Calculated properties

| crystal | space group | functional | electron effective mass [electron masses] |
|---|---|---|---|
| orthorhombic Tb(HSeO$_3$)(SeO$_3$)·2H$_2$O | No. 19 | r²SCAN+rVV10 | 5.60 |